DFT results

| crystal | symmetry | theory | convex hull distance ΔE$_{hull}$ [meV atom⁻¹] | cohesive energy of the solid [eV/atom] | electronic density of states at the Fermi level N(E$_F$) [per eV per atom] | band value of the electronic specific heat coefficient [mJ/(mol K²)] | mass density [g/cm^3] | DFT+SOC formation energy [eV/atom] |
|---|---|---|---|---|---|---|---|---|
| Y$_6$GaSb$_2$ | P$\bar{6}$2m | r²SCAN+rVV10 | 0.0 | 4.72 | 0.76 | 16.02 | 5.65 | -0.867 |